Compound & Symmetry & System & Theory & Remark & Result \\
\hline
Si$_{6}$TaWZr & P2, monoclinic & uniaxially strained by +1.5% along [010], zero transverse strain & PET-MAD-S 1.6 (machine-learned potential) & - & energy relative to the unstrained cell 3.604 meV/atom; uniaxial stress, positive in tension 5.222 GPa \\
CuAu-ordered AlAs$_{2}$Ga & P$\bar{4}$m2, tetragonal & +2.4% biaxial strain in (110), no Poisson relaxation & DFT (PBEsol) & - & energy relative to the unstrained cell 12.46 meV/atom; mean in-plane stress, positive in tension 3.478 GPa \\
zinc-blende ZnSe & F-43m & +1% biaxial strain in the (111) plane & PET-OMat-S (machine-learned potential) & - & energy relative to the unstrained cell 1.749 meV/atom; mean in-plane stress, positive in tension 1.164 GPa \\
AlSb & F-43m & +3% biaxial strain in the (001) plane & PET-OMat-S (machine-learned potential) & - & energy relative to the unstrained cell 11.76 meV/atom; mean in-plane stress, positive in tension 2.035 GPa \\
SiC (carborundum) & P$\bar{6}$m2, hexagonal & -1.5% biaxial strain in (0001), no Poisson relaxation & rev-vdW-DF2 & - & energy relative to the unstrained cell 14.16 meV/atom; mean in-plane stress, positive in tension -11.18 GPa \\
InTe (indium(II) telluride) & Fm$\bar{3}$m, cubic & (111) in-plane biaxial strain of -1% & DFT (PBEsol) & doubtful & energy relative to the unstrained cell 1.177 meV/atom \\
c-boron monophosphide & - & (001) in-plane biaxial strain of +1.5% & r2SCAN meta-GGA & - & energy relative to the unstrained cell 6.342 meV/atom; mean in-plane stress, positive in tension 5.748 GPa \\
N$_{4}$NbTi$_{2}$V & C2/m, monoclinic & (001) in-plane biaxial strain of +3.6% & PET-MAD-S 1.6 (machine-learned potential) & - & energy relative to the unstrained cell 37.30 meV/atom; mean in-plane stress, positive in tension 16.34 GPa \\
GaAs (gallium(III) arsenide) & - & (001) in-plane biaxial strain of -1% & DFT (PBE) & - & energy relative to the unstrained cell 1.595 meV/atom; mean in-plane stress, positive in tension -1.090 GPa \\
cubic dimagnesium silicide & - & (001) in-plane biaxial strain of -0.75% & PBEsol+D3(BJ) & - & energy relative to the unstrained cell 1.087 meV/atom; mean in-plane stress, positive in tension -1.141 GPa \\
orthorhombic SiS2 & Ibam & +2.4% biaxial strain in the (100) plane, other dimensions held & DFT-LDA & - & energy relative to the unstrained cell 6.891 meV/atom; mean in-plane stress, positive in tension 1.962 GPa \\
Mg3ZnO4 & I4/mmm & +1.2% biaxial strain in the (001) plane & rigid-ion Morse (force field) & - & energy relative to the unstrained cell 2.630 meV/atom; mean in-plane stress, positive in tension 3.616 GPa \\
delafossite copper(I) aluminate & R$\bar{3}$m, rhombohedral & (0001) in-plane biaxial strain of -1% & DFT (PBEsol) & - & energy relative to the unstrained cell 2.429 meV/atom; mean in-plane stress, positive in tension -3.639 GPa \\
bcc tantalum metal & - & (001) in-plane biaxial strain of +3% & PET-OMAD-S (machine-learned potential) & - & energy relative to the unstrained cell 11.90 meV/atom; mean in-plane stress, positive in tension 3.967 GPa \\
Si5C3Ge2 & I-4m2 & +1.2% uniaxial strain along [001] & DFT (PBE) & doubtful & energy relative to the unstrained cell 1.050 meV/atom \\
blue gold (AuIn$_{2}$) & - & uniaxially strained by +2% along [110], zero transverse strain & PET-MAD-S 1.6 (machine-learned potential) & - & energy relative to the unstrained cell 2.299 meV/atom; uniaxial stress, positive in tension 1.543 GPa \\
antifluorite Rb2S & Fm-3m & +0.75% uniaxial strain along [001] & r2SCAN meta-GGA & - & energy relative to the unstrained cell 0.146 meV/atom; uniaxial stress, positive in tension 0.180 GPa \\
MoO$_{9}$W$_{2}$ & Cmmm, orthorhombic & +2% biaxial strain in (001), no Poisson relaxation & PET-OMAD-S (machine-learned potential) & - & energy relative to the unstrained cell 16.06 meV/atom; mean in-plane stress, positive in tension 8.262 GPa \\
CaCd$_{2}$P$_{2}$ & P$\bar{3}$m1, trigonal & (0001) in-plane biaxial strain of +1.2% & DFT-LDA & - & energy relative to the unstrained cell 2.749 meV/atom; mean in-plane stress, positive in tension 1.843 GPa \\
tetragonal PbTiO3 & P4mm & +2.4% biaxial strain in the (001) plane, other dimensions held & DFT (PBEsol) & - & energy relative to the unstrained cell 14.22 meV/atom; mean in-plane stress, positive in tension 7.116 GPa \\
wurtzite zinc(II) sulfide & P6$_{3}$mc, hexagonal & +2.25% biaxial strain in (0001), no Poisson relaxation & r2SCAN meta-GGA & - & energy relative to the unstrained cell 10.90 meV/atom; mean in-plane stress, positive in tension 3.914 GPa \\
wurtzite ZnTe & P63mc & +2.4% uniaxial strain along [0001] & bond-order (force field) & - & energy relative to the unstrained cell 3.351 meV/atom; uniaxial stress, positive in tension 1.618 GPa \\
Janus SSeSn & P3m1, trigonal & (0001) in-plane biaxial strain of +3% & SevenNet-l3i5+D3(BJ) (machine-learned potential) & - & energy relative to the unstrained cell 14.40 meV/atom; mean in-plane stress, positive in tension 2.915 GPa \\
CdCl2-type CdBr2 & R-3m & +4.5% uniaxial strain along [11-20], other dimensions held & PET-OMat-S+D3(BJ) (machine-learned potential) & - & energy relative to the unstrained cell 7.524 meV/atom; uniaxial stress, positive in tension 1.742 GPa \\